## ruthenium iodide (RuI₃) in P3̄1m
HSE06+D3(BJ) results
largest spin moment on one atom: 0.832 μB

## zinc copper molybdenum oxide (ZnCuMo₂O₈) in P1̄, at p = 4 GPa
PBEsol results
largest spin moment on one atom: 0.556 μB